First-principles data

Formula; Space group; Theory; Result
tetragonal ZrSi5N8; I-4, #82; PET-OMAD-S (machine-learned potential); unit cell volume (28 atoms) 295.6 Å³
orthorhombic TaZrGe2O8; Pmm2, #25; PBE+D3(BJ); unit-cell volume (12 atoms) 129.5 Å³
orthorhombic Sr2ZnSi3; Fmmm, #69; r²SCAN; "volume of the unit cell 1110 Å³; number of formula units Z 8"
CdMgAl4O8; F-43m; GGA-PBEsol; "unit-cell volume 560.8 Å³; number of atoms in the cell 56; volume per atom 10.01 Å³"
rock-salt RbI; Fm-3m; PET-OMat-S (machine-learned potential); unit-cell volume (Z = 4) 420.7 Å³
ZrNi2Cu; I4/mmm; LDA; "conventional cell volume 101.6 Å³; number of formula units Z 2"
orthorhombic YLu2Sc3Pd6; Immm, #71; r²SCAN; conventional cell volume (Z = 2) 460.4 Å³
cubic La3YAl4O12; Im-3m, #229; SevenNet-0+D3(BJ) (machine-learned potential); unit cell volume (Z = 2) 425.8 Å³
orthorhombic AgCuAu2Sn2; Immm, #71; GGA-PBE; "cell volume 238.5 Å³; number of atoms in the cell 12"
tetragonal AgCo3Al4; P4/mmm, #123; r²SCAN; "volume of the unit cell 99.78 Å³; number of atoms in the cell 8"
GeSi3; Fmm2; r²SCAN; "volume of the conventional unit cell 349.6 Å³; number of formula units Z 4"
monoclinic Zr2SeTe3; Pm, #6; r2SCAN+D3(BJ); "unit-cell volume 363.6 Å³; number of formula units Z 2"